First-principles data

crystal & symmetry & method & result \\
\hline
hexagonal BaHgSn & No. 194 & r²SCAN & single-crystal elastic constant C11 88.3 GPa; single-crystal elastic constant C12 26.6 GPa; single-crystal elastic constant C13 18.8 GPa; single-crystal elastic constant C33 44.1 GPa; single-crystal elastic constant C44 22.3 GPa \\
monoclinic RbNbO(P2O7) & No. 14 & r²SCAN & single-crystal elastic constant C44 10.7 GPa; single-crystal elastic constant C55 17.5 GPa; single-crystal elastic constant C66 33.0 GPa; single-crystal elastic constant C15 2.9 GPa; single-crystal elastic constant C25 1.3 GPa; single-crystal elastic constant C35 -5.2 GPa \\
Ba2CaV2Si4O14 & P1 & r²SCAN+U & single-crystal elastic constant C24 -10.5 GPa; single-crystal elastic constant C25 5.4 GPa; single-crystal elastic constant C26 4.1 GPa; single-crystal elastic constant C34 4.3 GPa; single-crystal elastic constant C35 6.4 GPa; single-crystal elastic constant C36 3.0 GPa \\
rhombohedral Sc4CoNi2Rh & No. 166 & r²SCAN & single-crystal elastic constant C11 188 GPa; single-crystal elastic constant C12 72.8 GPa; single-crystal elastic constant C13 69.8 GPa; single-crystal elastic constant C33 190 GPa; single-crystal elastic constant C44 55.4 GPa; single-crystal elastic constant C14 -3.3 GPa \\
orthorhombic TaMnSi2 & No. 71 & r²SCAN & single-crystal elastic constant C11 398 GPa; single-crystal elastic constant C12 124 GPa; single-crystal elastic constant C13 70.2 GPa; single-crystal elastic constant C22 396 GPa; single-crystal elastic constant C23 113 GPa; single-crystal elastic constant C33 362 GPa \\
monoclinic Bi3Sb2Te2 & No. 12 & r²SCAN+rVV10 & single-crystal elastic constant C44 8.6 GPa; single-crystal elastic constant C55 9.3 GPa; single-crystal elastic constant C66 26.4 GPa; single-crystal elastic constant C15 -1.6 GPa; single-crystal elastic constant C25 1.2 GPa; single-crystal elastic constant C35 0.7 GPa \\
cubic Co2GaGe & No. 225 & r²SCAN & single-crystal elastic constant C11 269 GPa; single-crystal elastic constant C12 139 GPa; single-crystal elastic constant C44 51.8 GPa \\
monoclinic MgHgO2 & No. 15 & r²SCAN & single-crystal elastic constant C46 -1.6 GPa \\
monoclinic Y2NiGeO6 & No. 14 & r²SCAN+U & single-crystal elastic constant C44 121 GPa; single-crystal elastic constant C55 90.4 GPa; single-crystal elastic constant C66 87.7 GPa; single-crystal elastic constant C15 -3.1 GPa; single-crystal elastic constant C25 -8.5 GPa; single-crystal elastic constant C35 18.3 GPa \\
monoclinic Pd3Pt2Ga2 & No. 12 & r²SCAN & single-crystal elastic constant C44 39.9 GPa; single-crystal elastic constant C55 35.1 GPa; single-crystal elastic constant C66 75.4 GPa; single-crystal elastic constant C15 -25.5 GPa; single-crystal elastic constant C25 14.0 GPa; single-crystal elastic constant C35 20.2 GPa \\
orthorhombic RhPd2Pt5 & No. 69 & r²SCAN & single-crystal elastic constant C44 104 GPa; single-crystal elastic constant C55 50.5 GPa; single-crystal elastic constant C66 110 GPa \\
Cu2In2Te3S & C2 & r²SCAN+rVV10 & single-crystal elastic constant C46 0.0 GPa \\